DFT results

Formula; Symmetry; Method; Result
WMo; R-3m, No. 166; DFT-PBE; "unit cell volume (hexagonal axes) 98.17 Å³; number of formula units Z 3"
GaAlP2; R3m, No. 160; PW91; "cell volume (hexagonal axes) 252.6 Å³; number of formula units Z 3; volume per atom 21.05 Å³"
HfMoNbN3; Imm2, No. 44; PET-OMat-S (machine-learned potential); cell volume (Z = 2) 133.4 Å³
ZnCl2; R-3m, No. 166; rev-vdW-DF2; "volume of the unit cell (hexagonal axes) 190.4 Å³; number of atoms in the cell 9"
V2(CN2)N2; C2/m, No. 12; DFT-r2SCAN; volume of the unit cell (Z = 2) 155.7 Å³
Al2Tl2SSe3; P3m1, No. 156; DFT (LDA); "cell volume 173.1 Å³; number of formula units Z 1"
SnSi3O8; P2/m, No. 10; rigid-ion Morse (force field); "unit cell volume 110.2 Å³; number of formula units Z 1"
YPdHgGe2; F222, No. 22; DFT-r2SCAN; "volume of the unit cell 394.6 Å³; number of formula units Z 4"
BeS; P42/mnm; TM; "unit cell volume 118.7 Å³; number of formula units Z 4"
Sc6AlN7; C2/m, No. 12; DFT-HSE06; unit cell volume (28 atoms) 305.6 Å³
Mg4PdGa; I422, No. 97; DFT-r2SCAN; "unit cell volume 229.9 Å³; number of formula units Z 2"
Ga3PAs2; I-4m2, No. 119; PET-OMAD-S (machine-learned potential); unit cell volume (12 atoms) 261.6 Å³
Zr3Se; P4/nmm, No. 129; DFT-r2SCAN; "unit cell volume 176.5 Å³; number of atoms in the cell 8"
defect chalcopyrite ZnAl2Se4; -; vdW-DF-cx; "unit-cell volume 331.1 Å³; number of atoms in the cell 14; volume per atom 23.65 Å³"
Zn5S3Te2; Imm2, No. 44; BEEF-vdW; "unit-cell volume 480.7 Å³; number of formula units Z 2"
Cu5Si; P-62m, No. 189; DFT-r2SCAN; cell volume (Z = 1) 69.12 Å³
Mo4NbN4; I4/m, No. 87; DFT-PBEsol; "unit-cell volume 191.0 Å³; number of atoms in the cell 18; volume per atom 10.61 Å³"
ordered In0.5Al0.5Bi; Amm2, No. 38; PW91; "unit cell volume (8 atoms) 232.9 Å³; volume per atom 29.12 Å³"
FeTa2S6; P-31m, No. 162; r2SCAN+U; conventional cell volume (9 atoms) 179.3 Å³
ScInN2; R-3m, No. 166; DFT-r2SCAN; "volume of the conventional unit cell (hexagonal axes) 143.9 Å³; number of formula units Z 3"
Pb2HgF6; Immm, No. 71; DFT-r2SCAN; cell volume V (Z = 2) 291.6 Å³
CuIn4; I4/mmm; PET-OMAD-S (machine-learned potential); cell volume (Z = 2) 220.2 Å³
Lu3S4; C2/m, No. 12; PET-OMat-S (machine-learned potential); "cell volume (14 atoms) 316.7 Å³; volume per atom 22.62 Å³"
Ni3V2O8; Cmce; LAK; "unit cell volume 568.4 Å³; number of atoms in the cell 52"